Simulation summary

1. monoclinic AlBN₂ (#8): MACE-MPA-0 (machine-learned potential) unit-cell volume 74.01 Å³, number of atoms in the cell 8, volume per atom 9.251 Å³
2. monoclinic KMnS₂ (#12): r2SCAN unit cell volume (Z = 4) 395.8 Å³
3. cubic Pb₂AlNbO₆ (#225): HISS unit cell volume (Z = 4) 474.6 Å³
4. hexagonal ZnSnSSe (#186): rev-vdW-DF2 volume of the unit cell 213.7 Å³, number of formula units Z 2
5. chalcopyrite silver gallium ditelluride: SevenNet-l3i5+D3(BJ) (machine-learned potential) unit cell volume (16 atoms) 483.0 Å³, volume per atom 30.19 Å³
6. TiMo3 (Immm): AM05 unit-cell volume (Z = 2) 121.7 Å³
7. trigonal AlGeO₃ (#162): PBEsol conventional cell volume (10 atoms) 117.3 Å³
8. monoclinic AlNbTe₄ (#10): PBE+D3(BJ) unit cell volume 159.0 Å³, number of atoms in the cell 6, volume per atom 26.51 Å³
9. trigonal WMoSTe₃ (#156): rVV10 unit cell volume (6 atoms) 145.9 Å³
10. Sn2Ge3SeTe4 (Imm2): r²SCAN+rVV10 volume of the unit cell 566.6 Å³, number of formula units Z 2
11. tetragonal Bi₂AsSeCl (#119): LDA cell volume (10 atoms) 265.9 Å³, volume per atom 26.59 Å³
12. tetragonal ZnBi₂O₆ (#136): LAK unit cell volume (Z = 2) 238.0 Å³